* Rb2ZrClI3Br2 (No. 8), uniaxial [001] strain of +2%: vdW-DF3-opt2 volume 37.1 Å³/atom